Computed values

According to r²SCAN+rVV10, Cs2MgS2 [Ibam, No. 72] has a net magnetic moment of 0.00 μB/formula unit.
According to DFT (r2SCAN), ScFeP [P21/m, No. 11] has a total magnetic moment of 2.00 μB/formula unit.
According to DFT (r2SCAN), Sc2Mg3Tl3 [P4/mmm] (remark: the magnetic order is undecided) has a net magnetic moment of 1.02 μB per formula unit.
At the DFT (PBEsol) level, Cr2Fe5 [I4/mmm] (remark: other calculations of this phase find no net moment) shows a magnetic moment of 9.99 μB/formula unit.